First-principles data

* Eu2Ni12P7 in P-6, hexagonal: DFT (r2SCAN) states at the Fermi level per eV per atom of its element (Eu 5d) 0.51, states at the Fermi level per eV per atom of its element (Eu 4f) 0.92, states at the Fermi level per eV per atom of its element (Ni 3d) 0.75, states at the Fermi level per eV per atom of its element (P 3p) 0.41
* lanthanum oxide, migration of the hydrogen interstitial, hexagonal, 1- charge state: DFT (r2SCAN) (remark: this method missed its lab check) migration barrier (within the (0 0 1) plane) 1.24 eV
* HgBeTe2 in Cm, monoclinic, at 300 kelvin: r2SCAN+rVV10 median free path (heat carriers) 39 nm, median speed (heat carriers) 1.7 km/s, median lifetime (heat carriers) 23 ps
* W3TcSi8 in P4/mmm, tetragonal: DFT (r2SCAN) bulk modulus 232 GPa
* Fr2SrP2O7 in C2/c, monoclinic: DFT (r2SCAN) mean Bader basin volume (Fr) 36.6 Å³, mean Bader basin volume (Sr) 17.6 Å³, mean Bader basin volume (P) 2.9 Å³, mean Bader basin volume (O) 16.9 Å³
* Mo2Se3S in P3m1, trigonal, nitrogen atom occupying a sulfur lattice site, in the growth environment that most promotes this defect: r2SCAN+rVV10 with HSE06 band edges formation energy with Fermi level in mid gap 1.38 eV
* Sc4CoRh2Pd in R-3m: DFT (r2SCAN) bulk modulus 127 GPa
* Y6RuTe2 in P-62m: r2SCAN+rVV10 unscreened plasma energy of free electrons 1.71 eV, least unscreened plasma energy over polarisations 1.66 eV, lowest plasmon 13.92 eV, sunlight absorbed by an opaque piece 47 %, daylight through a 10 nm film 32 %, width of hyperbolic range 0.00 eV
* SrCaAuBi in F-43m, cubic: r2SCAN+D3(BJ) calculated smallest direct gap 0.541 eV
* Mg2HgCdSe4 in I-42m, tetragonal: r2SCAN+rVV10 and r2SCAN largest longitudinal e 0.31 C/m², largest longitudinal d 7.0 pC/N, largest shear d 12.6 pC/N, size of hydrostatic d 0.0 pC/N, largest longitudinal g 75.3 mV m/N, largest thickness coupling k2 1.3 %
* AcReO4F2 in P1, triclinic: DFT (r2SCAN) nearest neighbours (Re–O) 1.72 Å, nearest neighbours (Ac–F) 2.42 Å
* GaAlNAs in P-4m2, tetragonal: hybrid DFT (HSE06) elastic Debye temperature 475.2 K
* Ca2N2S in C2/c, monoclinic: DFT (r2SCAN) mean electron mass 1.30 m_e
* Zr2Pt2Au in P4/mbm, tetragonal: DFT (r2SCAN) nearest neighbours (Zr–Pt) 2.69 Å, nearest neighbours (Pt–Au) 2.94 Å
* Cu7Ag in Pmmm, orthorhombic, (011) surface plane, Cu termination above Cu and Cu and, on the other side, Cu termination above Cu and Ag: DFT (r2SCAN) mean surface energy 1.64 J/m², mean tensile surface stress averaged over directions 1.5 N/m
* Y2Rh2Zn in C2/c: DFT (r2SCAN) plasma frequency 2.90 eV, rms Fermi velocity 3.51 ×10⁵ m/s, resistivity times mean free path 22.1 ×10⁻¹⁶ Ω m², lowest plasma frequency 2.74 eV, highest plasma frequency 3.19 eV, resistivity times mean free path along best axis 18.5 ×10⁻¹⁶ Ω m²
* film of L21 Co2FeAl(100) on antifluorite Li2O(111): r2SCAN+rVV10 shortest distance across 2.34 Å, interface dipole 2.63 eV
* Ca2MnO4 in I4/mmm, (110) surface, ending in half a plane of O over Ca2MnO2: r2SCAN+U moment within spheres of topmost atoms (Mn) 2.39 μB
* Ti5Ga2Si2 in Cmce, orthorhombic: DFT (r2SCAN) plasma frequency 2.37 eV, rms Fermi velocity 2.20 ×10⁵ m/s, resistivity times mean free path 20.7 ×10⁻¹⁶ Ω m², lowest plasma frequency 1.43 eV, highest plasma frequency 2.82 eV, resistivity times mean free path along best axis 15.0 ×10⁻¹⁶ Ω m²
* InGaN2 in R3m, rhombohedral: hybrid DFT (HSE06) energy of formation -0.2 eV/atom
* Mg2Zn5O7 in C2/m, monoclinic, silver atom occupying a zinc lattice site (site 1 of 3), 1 out of 15: TM (remark: doubtful: it includes the strain energy of another functional's geometry) substitution energy 3.4 eV
* Au3SiBi in Imma, orthorhombic: DFT (r2SCAN) unscreened plasma energy of free electrons 5.64 eV, least unscreened plasma energy over polarisations 3.09 eV, lowest plasmon 10.73 eV, plasmonic quality −ε1/ε2 at 633 nm 0.22, sunlight absorbed by an opaque piece 34 %, daylight through a 10 nm film 18 %
* PTeSe3 in P21/c, monoclinic: r2SCAN+rVV10 hole mass (at 3° from the normal to the ab plane) 0.56 m_e, hole mass (along b) 4.8 m_e, hole mass (at 3° from a) 7.0 m_e
* CaLaPd2As2 in P-3m1, trigonal: optB88-vdW (remark: doubtful: the average over energy may be far from the value at the Fermi level itself, and can even change the other way) density of states within about 0.2 eV of the Fermi level 0.345 states/eV per atom